Computed values

At the DFT (r2SCAN) level, the strontium platinum zinc germanide SrPtZn2Ge (space group No. 44) shows a formation energy relative to the convex hull of 113 meV atom⁻¹, a crystal binding energy relative to isolated atoms of 3.41 eV/atom, a total density of states (TDOS) at E_F of 0.48 per eV per atom, a bare Sommerfeld coefficient of 5.70 mJ/(mol K²), a ρ of 8.18 g/cm³ and a formation energy with SOC of -0.539 eV/atom.
According to PBEsol+DMFT, ZrCoSi (space group Pnma) has a γ of 5.667 mJ/(mol K²).
At the PBEsol+DMFT level, the (110) surface of Co2PtNi2 intermetallic (space group No. 139) (7.3 Å film) shows a γ of 115.60 mJ/(mol K²).
At the DFT (r2SCAN) level, the potassium platinum sulfide KPt2S3 (space group No. 166) shows a S_vib(50 K) of 27.6 J/(mol K), a S_vib(100 K) of 69.0 J/(mol K), a S_vib(200 K) of 139.8 J/(mol K), a S_vib(298 K) of 190.8 J/(mol K), a S_vib(600 K) of 289.8 J/(mol K) and a S_vib(1000 K) of 364.8 J/(mol K).
According to DFT (r2SCAN), IrLaSiN (space group No. 129) has a formation energy relative to the convex hull of 0.0 meV atom⁻¹, a crystal binding energy relative to isolated atoms of 6.54 eV/atom, a total density of states (TDOS) at E_F of 0.26 per eV per atom, a bare Sommerfeld coefficient of 2.48 mJ/(mol K²), a ρ of 9.35 g/cm³ and a formation energy with SOC of -1.403 eV/atom.
According to DFT (r2SCAN), YCu8Ag3 intermetallic (space group No. 160) has a formation energy relative to the convex hull of 50 meV atom⁻¹, a crystal binding energy relative to isolated atoms of 3.72 eV/atom, a total density of states (TDOS) at E_F of 0.37 per eV per atom, a bare Sommerfeld coefficient of 10.4 mJ/(mol K²) and a ρ of 8.95 g/cm³.
At the r2SCAN+rVV10 level, the zinc indium gallium telluride ZnInGaTe4 (space group No. 82) shows a S_vib(50 K) of 54.6 J/(mol K), a S_vib(100 K) of 129.5 J/(mol K), a S_vib(200 K) of 233.8 J/(mol K), a S_vib(298 K) of 300.3 J/(mol K), a S_vib(600 K) of 420.0 J/(mol K) and a S_vib(1000 K) of 508.9 J/(mol K).
According to r2SCAN+rVV10, NaBr·2H2O (space group No. 14) has a C_V at 50 K of 36.0 J/(mol K), a C_V at 100 K of 69.6 J/(mol K), a C_V at 200 K of 106.4 J/(mol K), a C_V at 298 K of 124.8 J/(mol K), a C_V at 600 K of 148.0 J/(mol K) and a C_V at 1000 K of 162.4 J/(mol K).
According to r2SCAN+rVV10, amorphous La oxynitride with 13% N (remark: a learned potential made the glass) has a phonon entropy at 300 K of 3.36 k_B per atom and a vibrational zero-point energy of 45.6 meV atom⁻¹.
At the DFT (r2SCAN) level, DyV6Sn6 intermetallic (space group No. 191) (remark: 4f levels left out) shows a formation energy relative to the convex hull of 5 meV atom⁻¹, a total density of states (TDOS) at E_F of 0.31 per eV per atom, a bare Sommerfeld coefficient of 9.4 mJ/(mol K²), a ρ of 8.20 g/cm³ and a formation energy with SOC of -0.260 eV/atom.
According to DFT (r2SCAN), La2CoCuZn intermetallic (space group No. 11) has a formation energy relative to the convex hull of 92 meV atom⁻¹, a crystal binding energy relative to isolated atoms of 3.70 eV/atom, a total density of states (TDOS) at E_F of 0.69 per eV per atom, a bare Sommerfeld coefficient of 8.05 mJ/(mol K²) and a ρ of 7.14 g/cm³.
At the PET-OMAD-S (machine-learned potential) level, WPt (space group Pmma) shows a lowest optical phonon frequency at Γ (imaginary shown as negative) of 79.02 cm⁻¹, an average linear CTE at 300 K of 6.251 10⁻⁶/K, a Grüneisen constant γ at 300 K of 2.170, a constant-pressure heat capacity at 300 K of 48.54 J/(mol K) and a S_298.15 of 72.20 J/(mol K).
According to PBEsol+DMFT, NbWGeSi3 (space group No. 123) has a γ of 3.426 mJ/(mol K²).
At the DFT (r2SCAN) level, Ti2Pd intermetallic (space group No. 63) shows a formation energy relative to the convex hull of 97 meV atom⁻¹, a crystal binding energy relative to isolated atoms of 4.85 eV/atom, a total density of states (TDOS) at E_F of 0.80 per eV per atom, a bare Sommerfeld coefficient of 5.64 mJ/(mol K²) and a ρ of 6.95 g/cm³.
According to r2SCAN+rVV10, a-La-Si-O-N (cation ratio La:Si = 88:12, N/(N+O) = 0.18) (remark: a learned potential made the glass) has a phonon entropy at 300 K of 3.10 k_B per atom and a vibrational zero-point energy of 54.1 meV atom⁻¹.
At the PBEsol+DMFT level, C11b AlCr2 (at 4 GPa) shows a γ of 9.573 mJ/(mol K²).